Within r2SCAN meta-GGA, TiFeIrGa [F-43m] is found to have a C11 of 336 GPa, a C12 of 133 GPa and a C44 of 135 GPa.

Within r²SCAN+U+rVV10, Rb2WBr6 [C2/m] is found to have a C46 of 4.0 GPa.